{"compound": "ordered HfTi2Si0.5Ge0.5O8", "space_group": "#71", "method": "SevenNet-0 (machine-learned potential)", "cell volume V (48 atoms) [Å³]": 517.0}